Calculated properties

Q: What does r²SCAN give for double perovskite Ba$_2$LuTaO$_6$?
A: The electron effective mass m$_n$* (density of states) is 2.4 m₀, the effective density of states in the conduction band at room temperature is 9.3e+19 cm⁻³, the energy offset of the second conduction band from the first is 0.00 eV, the m$_h$* is 1.7 m₀, the hole DOS effective mass is 5.4 m₀ and the effective DOS N$_v$ (T = 300 K) is 3.2e+20 cm⁻³.